Simulation summary

Q: What does r2SCAN meta-GGA give for Pr2Ti2O5S2 (I4/mmm)?
A: The average LO phonon energy is 57 meV.

Task: estimate the r2SCAN+rVV10 with HSE06 band edges result for H at an interstitial site in Ba₄In₂Te₂Se₅ (P4/mbm, #127) (in the growth that favours it most).
Answer: formation energy ΔE_f with the Fermi level at the center of the bandgap 1.36 eV

Q: What does MGGAC give for Rh₅Cu (P4/mmm, #123)?
A: The density of states within about 0.2 eV of the Fermi energy is 1.285 states/eV per atom.

Q: What does r2SCAN meta-GGA give for ZrTaPd₁₄ (P4/mmm, #123)?
A: The reflectance (λ = 450 nm) is 59 %, the reflectance (λ = 550 nm) is 62 %, the reflectance (λ = 633 nm) is 63 % and the reflectance (λ = 650 nm) is 63 %.

Q: What does r2SCAN+rVV10 give for Cu₂HgSnTe₂S₂ (Fmm2, #42)?
A: The N(E_F) with SOC is 0.03 per eV per atom.

Q: What does r2SCAN+rVV10 give for TaFeTe₄ (2L)?
A: The normal interface stiffness (K_nn) is 53.5 GPa/nm, the shear stiffness per unit area is 18.2 GPa/nm and the spacing between the closest atomic planes of the two layers is 2.815 Å.

Task: estimate the r2SCAN+U result for MgFeGeO₄ (Imma, #74).
Answer: single-axis rms displacement u_rms (Mg, 0 K) 0.049 Å, single-axis rms displacement u_rms (Fe, 0 K) 0.040 Å, single-axis rms displacement u_rms (Ge, 0 K) 0.033 Å and single-axis rms displacement u_rms (O, 0 K) 0.052 Å

Q: What does r2SCAN+U+rVV10 give for Rb₂CrCl₄ (I4/mmm, #139)?
A: The wavelength of the dip in reflectivity is 680 nm and the dip reflectance is 3 %.

Task: estimate the r2SCAN meta-GGA result for KSrVO₄ (P2₁2₁2₁, #19).
Answer: first moment of the normalized potassium partial phonon density of states 136 1/cm, first moment of the normalized strontium partial phonon density of states 132 1/cm, first moment of the normalized vanadium partial phonon density of states 429 1/cm and first moment of the normalized oxygen partial phonon density of states 403 1/cm

Q: What does DFT (PBEsol) give for Hf₂VSi₂Ge (Cmmm, #65)?
A: The min. optical phonon freq. at Γ (imag. as negative) is -51.20 1/cm.

Task: estimate the r2SCAN meta-GGA result for AgZnAsS3 (Cc).
Answer: conduction-band Fröhlich electron–phonon coupling constant 0.924, conduction-band polaron binding energy 26 meV, polaron mass for electrons 0.65 m₀, Fröhlich coupling constant α for holes 1.36, hole polaron binding energy 39 meV and polaron mass for holes 1.6 m₀

Task: estimate the r2SCAN+U result for MnCr₂NbO₈ (Cmmm, #65).
Answer: B/G 2.05, longitudinal wave speed c_L 8.44 km/s, transverse acoustic velocity 4.59 km/s, average elastic wave velocity v_m 5.12 km/s, Debye characteristic temperature 704 K and κ_L,min 2.1 W m⁻¹ K⁻¹

Q: What does r2SCAN+U+rVV10 give for Fe₈O₉(OH)₆ (C2, #5)?
A: The largest atom-resolved magnetic moment is 3.96 μB, the magnetization is 0.00 T and the energy of the lowest non-ferromagnetic order relative to the ferromagnetic state is -188 meV per magnetic atom.

Task: estimate the DFT (PBEsol) result for Ru2NiAl3 (P4/mmm) (remark: without LO-TO splitting).
Answer: ω_max(Γ) 358 1/cm

Q: What does r2SCAN meta-GGA give for WNi (Pmma, #51)?
A: The min. optical phonon freq. at Γ (imag. as negative) is 43.35 1/cm.

Q: What does r2SCAN+rVV10 give for I41/a BaWO4(001) on P21/c ZnAs2(100)?
A: The work of separation is 0.53 J m-2, the shortest interfacial contact distance is 2.11 Å and the interfacial dipole is -1.20 eV.

Q: What does r2SCAN+rVV10 give for C₆H₆CdN₄ (P1̄, #2)?
A: The B/G is 2.00, the longitudinal wave speed c_L is 3.12 km/s, the transverse acoustic velocity is 1.71 km/s, the average elastic wave velocity v_m is 1.90 km/s, the Debye characteristic temperature is 248 K and the κ_L,min is 0.69 W m⁻¹ K⁻¹.

Task: estimate the r2SCAN+SOC result for holes in Ag2MgScF7 (Imm2) (remark: The holes are so heavy that they may hop rather than move in bands, which the calculation assumes).
Answer: peak thermoelectric power factor per relaxation time at 300 K 4.1 ×10¹⁰ W/(m K² s), peak thermoelectric power factor per relaxation time at 600 K 3.0 ×10¹⁰ W/(m K² s) and peak thermoelectric power factor per relaxation time at 900 K 2.4 ×10¹⁰ W/(m K² s)

Q: What does r2SCAN meta-GGA give for Y₃C₂Bi (P6₃/mmc, #194)?
A: The N(E_F) with SOC is 0.55 per eV per atom.

Q: What does HSE06+SOC give for electrons in Sr6GaN5 (P63/mcm)?
A: The S (900 K, doping 1e+18 cm⁻³) is -502 uV/K, the S (900 K, doping 1e+19 cm⁻³) is -309 uV/K and the S (900 K, doping 1e+20 cm⁻³) is -135 uV/K.

Experiment gives VOF (rutile, P42/mnm) a density of 4.46 g/cm³ (directly observed density).
Q: What does r2SCAN+U give for VOF (Pnma, #62)?
A: The E_hull is 35 meV/atom and the D_calc is 4.80 g/cm3.

Q: What does r2SCAN+rVV10 give for Fd-3m PrMg2(100) on Fm-3m TiN(100)?
A: The work of separation is 1.71 J m-2, the shortest interfacial contact distance is 2.12 Å and the ΔΦ (film relative to the substrate) is 0.808 eV.

Q: What does Boltzmann equation in r2SCAN give for YTaRu₄SnGe (P4/mmm, #123) (temperature: 300)?
A: The r2SCAN BTE mode-averaged phonon linewidth normalized by frequency at 300 K is 0.44 % and the wave-like tunneling fraction of the lattice thermal conductivity at 300 K from the Boltzmann transport equation with r2SCAN is 1.35 %.

Task: estimate the r2SCAN meta-GGA result for Ti₂Ta₄In₃C₃ (C2/c, #15).
Answer: electric field gradient V_zz at Ti 1.72 ×10²¹ V/m², quadrupole asymmetry parameter for titanium 0.25, Ti NQCC (absolute value) 10.3 MHz and maximum titanium nuclear quadrupole resonance (NQR) frequency 2.19 MHz